First-principles data

crystal, space group, theory, remark, result
KNaWF6, P-31c, r²SCAN+U, -, mean atoms-in-molecules (AIM) basin volume for K 20.7 Å³; mean atoms-in-molecules (AIM) basin volume for Na 8.3 Å³; mean atoms-in-molecules (AIM) basin volume for W 11.3 Å³; mean atoms-in-molecules (AIM) basin volume for F 17.7 Å³
"glassy Se-Sb-Ge (20 at.% Sb and 15 at.% Ge, balance Se)", -, r²SCAN+rVV10, a learned potential made the glass; its conductivities tend to be high, minimum thermal conductivity at 300 K (Cahill-Pohl model) 0.26 W/m·K; high-temperature k_min from the Cahill model 0.26 W/m·K; P-wave velocity VP 2.18 km/s; transverse sound velocity 1.22 km/s
strontium arsenide (Sr₃As₂), P-3m1, GGA-PBEsol, -, electron effective mass m* 0.42 m_e
RbAsBrF₃, P-1, r²SCAN, -, hull distance 0.0 meV/atom; atomization energy per atom 3.48 eV atom⁻¹; mass density 3.74 g/cm^3